Computed values

compound, symmetry, case, functional, remark, result
m-hafnium oxide, -, tin–barium complex (Sn_Hf–Ba_Hf), HSE06 hybrid DFT, some electrons of Ba_Hf–Sn_Hf(-4) may be the host's own; the host may rearrange around Ba_Hf–Sn_Hf(-4), metastable (4-/3-) thermodynamic transition level above the valence band edge 4.65 eV; metastable (4-/3-) thermodynamic transition level below the conduction band edge 1.04 eV
α-quartz silica, -, arsenic–aluminum complex (As_Si–Al_Si), r2SCAN meta-GGA, -, metastable (1-/0) thermodynamic transition level above the valence band edge 4.60 eV; metastable (2-/1-) thermodynamic transition level above the valence band edge 4.57 eV
c-indium oxide, -, hydrogen–vacancy complex (H_i–V_O), r2SCAN meta-GGA, the atom fills the vacancy, metastable (1+/2+) thermodynamic transition level above the valence band edge 0.95 eV
monoclinic zirconia, -, tantalum–nitrogen complex (Ta_Zr–N_O), HSE06 hybrid DFT, -, metastable (1+/2+) thermodynamic transition level above the valence band edge 1.68 eV; metastable (1+/2+) thermodynamic transition level below the conduction band edge 3.52 eV; metastable (0/1+) thermodynamic transition level above the valence band edge 1.29 eV; metastable (0/1+) thermodynamic transition level below the conduction band edge 3.92 eV
α-alumina, -, carbon replacing aluminum, HSE06 hybrid DFT, -, metastable (2-/1-) thermodynamic transition level above the valence band edge 6.22 eV; metastable (2-/1-) thermodynamic transition level below the conduction band edge 1.89 eV
wurtzite BeO, P63mc, F on O's site next to F on O's site, HSE06 hybrid DFT, -, metastable (1+/2+) thermodynamic transition level above the valence band edge 6.90 eV; metastable (1+/2+) thermodynamic transition level below the conduction band edge 2.67 eV; metastable (0/1+) thermodynamic transition level above the valence band edge 6.56 eV; metastable (0/1+) thermodynamic transition level below the conduction band edge 3.02 eV; metastable (1-/0) thermodynamic transition level above the valence band edge 8.22 eV; metastable (1-/0) thermodynamic transition level below the conduction band edge 1.36 eV
hexagonal La2O3, P-3m1, N on O's site next to Sr on La's site, r2SCAN meta-GGA, the host may rearrange around N_O–Sr_La(+4); N_O–Sr_La(+4) may not be converged, metastable (4+/5+) thermodynamic transition level above the valence band edge -0.61 eV
cubic scandium oxide, "Ia-3, cubic", silicon–fluorine complex (Si_Sc–F_O), PBE0, -, metastable (1-/0) thermodynamic transition level above the valence band edge 5.66 eV; metastable (2-/1-) thermodynamic transition level above the valence band edge 5.69 eV
wurtzite gallium nitride, "P63mc, hexagonal", fluorine–phosphorus complex (F_i–P_N), HSE06 hybrid DFT, -, metastable (2+/3+) thermodynamic transition level above the valence band edge 1.19 eV; metastable (2+/3+) thermodynamic transition level below the conduction band edge 2.00 eV; metastable (1+/2+) thermodynamic transition level above the valence band edge 0.70 eV; metastable (1+/2+) thermodynamic transition level below the conduction band edge 2.50 eV; metastable (0/1+) thermodynamic transition level above the valence band edge 1.78 eV; metastable (0/1+) thermodynamic transition level below the conduction band edge 1.42 eV
β-silicon nitride, -, phosphorus–boron complex (P_Si–B_Si), PBE0, -, metastable (3-/2-) thermodynamic transition level above the valence band edge 6.02 eV
cassiterite (tin dioxide), -, hydrogen–vacancy complex (H_i–V_Sn), r2SCAN meta-GGA, v_Sn–H_i can rearrange into a lower defect, metastable (2-/1-) thermodynamic transition level above the valence band edge 0.88 eV
zinc-blende ZnS, F-43m, Cl on S's site next to Cl on S's site, r2SCAN meta-GGA, -, metastable (1+/2+) thermodynamic transition level above the valence band edge 2.45 eV